Calculated properties

When Co4 Ga6 Ni1 Pt1 (space group No. 139) (at 5 GPa) is calculated with PET-OMat-S (machine-learned potential), the minimum optical phonon frequency ω_min at the Γ point (imaginary modes negative) is 55.06 1/cm.
When CuSnF6 (space group P-1) is calculated with MACE-MPA-0 (machine-learned potential) (remark: doubtful), the minimum optical phonon frequency ω_min at the Γ point (imaginary modes negative) is 73.71 1/cm.
When Ga1 P1 Pt5 (space group No. 123) (ε_[110] = -3%, uniaxial) is calculated with r2SCAN, the minimum optical phonon frequency ω_min at the Γ point (imaginary modes negative) is 58.09 1/cm.
We ran PBEsol on ScTi2TaO8 (space group I-4m2) and found that its minimum optical phonon frequency ω_min at the Γ point (imaginary modes negative) is 100.5 1/cm, its average high-frequency dielectric constant is 5.520, its n∞ (orientational average) is 2.349 and its ne − no is 0.177.
When lead diselenide (PbSe2) (space group No. 205) (+2.4% equibiaxial strain in (111)) is calculated with r2SCAN, the minimum optical phonon frequency ω_min at the Γ point (imaginary modes negative) is 10.76 1/cm.
We ran LDA on Ba1 Cu2 (space group No. 191) and found that its minimum optical phonon frequency ω_min at the Γ point (imaginary modes negative) is 115.2 1/cm.
We ran r²SCAN+D3(BJ) on S1 Se1 Si1 (space group No. 46) (at 4 GPa) and found that its minimum optical phonon frequency ω_min at the Γ point (imaginary modes negative) is 103.6 1/cm.
When tetragonal diplatinum silicide (+2.4% equibiaxial strain in (100)) is calculated with r2SCAN, the minimum optical phonon frequency ω_min at the Γ point (imaginary modes negative) is 121.7 1/cm.
We ran PET-OMAD-S (machine-learned potential) on Pb3 Sn2 Te6 Zn1 (space group No. 38) and found that its minimum optical phonon frequency ω_min at the Γ point (imaginary modes negative) is -79.33 1/cm.
We ran r2SCAN on Ca3 Mg1 O4 (space group No. 215) (keeping the MgCd3O4 lattice) and found that its minimum optical phonon frequency ω_min at the Γ point (imaginary modes negative) is 146.9 1/cm.
When N5 P1 Sc2 Si2 Sr2 (space group No. 1) is calculated with PBEsol, the minimum optical phonon frequency ω_min at the Γ point (imaginary modes negative) is 95.15 1/cm, the average high-frequency dielectric constant is 6.868 and the n∞ (orientational average) is 2.621.
When barium cuprate (BaCuO2) (space group No. 63) is calculated with MACE-MPA-0 (machine-learned potential), the minimum optical phonon frequency ω_min at the Γ point (imaginary modes negative) is 72.29 1/cm.
When Be2 Mg3 Se5 (space group No. 160) is calculated with r2SCAN, the minimum optical phonon frequency ω_min at the Γ point (imaginary modes negative) is 34.11 1/cm.
When Au2 Ge1 S4 Zn1 (space group No. 121) (keeping the Ag2ZnGeS4 lattice) is calculated with PBEsol, the minimum optical phonon frequency ω_min at the Γ point (imaginary modes negative) is -43.46 1/cm.
We ran HSE06 on silver(I) carbonate (Ag2CO3) (space group No. 11) (at 10 GPa) and found that its minimum optical phonon frequency ω_min at the Γ point (imaginary modes negative) is 26.69 1/cm.
We ran r²SCAN+D3(BJ) on As1 P1 (space group No. 164) and found that its minimum optical phonon frequency ω_min at the Γ point (imaginary modes negative) is 38.62 1/cm.